Calculated properties

trigonal CoMn₆Nb₄Si(112̄2) surface (space group #164), without spin polarization; GGA-PBEsol; work function 4.5 eV
CaSn2 (space group R-3m), (11-20) surface, 11.1 Å film; GGA-PBEsol; work function 3.9 eV
monoclinic Cr₂Y₂C₃(201̄) surface (space group #12), top layer C, then Cr; r²SCAN; work function 4.4 eV
cubic GaCa₃O(110) surface (space group #221), top layer CaGaO, then 2 Ca; r²SCAN; work function 3.0 eV
rhombohedral Fe₃ReV₆(101̄4) surface (space group #166); r²SCAN; work function 3.9 eV
tetragonal Pt₂CoFe(100) surface (space group #139), d_slab = 3.8 Å; PBEsol+SOC; work function 5.1 eV
cubic AlTcHf₂(211) surface (space group #225); r²SCAN; work function 3.6 eV
tetragonal Cu₄Pt₅(100) surface (space group #139), d_slab = 16.1 Å; HSE; work function 4.9 eV
Pd21Ge8 (space group I41/a), (101) surface, ending in Pd over Pd2Ge; r²SCAN; work function 4.7 eV
tetragonal Ni₂La₃B₂N₃(114) surface (space group #139), without spin polarization; r²SCAN; work function 2.2 eV
tetragonal Lu₂PbO₂(102) surface (space group #139); r²SCAN; work function 3.1 eV
monoclinic Ni₃PtSi₄(001) surface (space group #11), d_slab = 11.3 Å; r²SCAN; work function 4.6 eV
rhombohedral Ag₆Pd(112̄3) surface (space group #166); r²SCAN; work function 4.2 eV
trigonal Sn₇In₂(101̄0) surface (space group #162), d_slab = 14.8 Å; GGA-PBEsol; work function 4.0 eV
Rh8Zn5B4 (space group Cmmm), (130) surface, ending in Zn over B; r²SCAN; work function 4.6 eV
trigonal ZnCuSr₂O₂Se₂(101̄0) surface (space group #156), top layer ZnO (out of CuZnO₂), then SrSe; r²SCAN; work function 4.5 eV